Calculated properties

Q: What does DFT (r2SCAN) give for tetragonal CoCaN in No. 131?
A: The effective hole mass parallel to the ab plane is 0.26 m_0 and the mh* (∥ c) is 0.056 m_0.

Q: What does DFT (r2SCAN) give for trigonal Au6Pd5Mg in No. 164?
A: The mass density is 14.78 g/cm3, the energy above the convex hull of competing phases is 21 meV/atom, the atomization energy per atom is 3.78 eV per atom and the Fermi-level density of states is 0.32 per eV per atom.